First-principles data

Q: What does r²SCAN give for a film of amorphous Ga0.9Hf0.1O1.55 on Ge7Sn (remark: a learned potential made the glass; this method failed its lab check)?
A: The insulator density is 5.548 g/cm³ and the insulator's optical permittivity is 3.504.

Q: What does r²SCAN give for amorphous Dy1O1.09N0.27 on GaN (remark: a learned potential made the glass)?
A: The insulator density is 8.187 g/cm³ and the insulator's optical permittivity is 4.405.

Task: estimate the r²SCAN result for a film of amorphous Hf2Y2O7 on 4H-SiC (remark: a learned potential made the glass).
Answer: insulator density 7.044 g/cm³ and insulator's optical permittivity 3.930

Task: estimate the r²SCAN result for a film of amorphous La0.9Sc0.1O1.5 on Si (remark: a learned potential made the glass; this method failed its lab check).
Answer: insulator density 5.785 g/cm³ and insulator's optical permittivity 4.140

Q: What does r²SCAN give for a film of amorphous Si0.6Sc0.4O1.8 on 4H-SiC (remark: a learned potential made the glass)?
A: The insulator density is 2.682 g/cm³ and the insulator's optical permittivity is 2.716.

Q: What does r²SCAN give for a film of amorphous P0.8Y0.2O2.3 on GaN (remark: a learned potential made the glass)?
A: The insulator density is 2.424 g/cm³ and the insulator's optical permittivity is 2.179.

Task: estimate the r²SCAN result for a film of amorphous La0.9Hf0.1O1.55 on 4H-SiC (remark: a learned potential made the glass).
Answer: insulator density 6.41 g/cm³ and insulator's optical permittivity 4.19

Task: estimate the r²SCAN result for a film of amorphous Hf0.7B0.3O1.85 on ML WSe2 (remark: a learned potential made the glass; this method failed its lab check).
Answer: insulator density 7.058 g/cm³ and insulator's optical permittivity 3.530

Task: estimate the r²SCAN result for amorphous Zr0.6Ta0.4O2.2 on 4H-SiC (remark: a learned potential made the glass).
Answer: insulator density 6.097 g/cm³ and insulator's optical permittivity 4.300

Task: estimate the r²SCAN result for a film of amorphous Hf0.7Nb0.3O2.15 on 4H-SiC (remark: a learned potential made the glass).
Answer: insulator density 6.939 g/cm³ and insulator's optical permittivity 4.020

Q: What does r²SCAN give for amorphous Be0.8Si0.2O1.2 on monolayer WS2 (remark: a learned potential made the glass; this method failed its lab check)?
A: The insulator density is 2.326 g/cm³ and the insulator's optical permittivity is 2.467.

Q: What does r²SCAN give for a film of amorphous P0.7Si0.3O2.35 on GaN (remark: a learned potential made the glass)?
A: The insulator density is 1.936 g/cm³ and the insulator's optical permittivity is 1.970.